HgZn5SeTe5 [Cm], neutral point defect Se_i, 36-site supercell
functional: evGW0@r²SCAN
calculated widest gap near the Fermi level: 1.909 eV
calculated gap between filled and empty levels: 1.909 eV

selenium dioxide (SeO2) [Pmc21], point defect Au_Se (site 2 of 2), 1-in-8 replacement
functional: B3PW91
calculated widest gap near the Fermi level: 2.304 eV
calculated gap between filled and empty levels: 2.304 eV
net spin moment of the cell: 1 μB
largest spin moment on one atom: 0.341 μB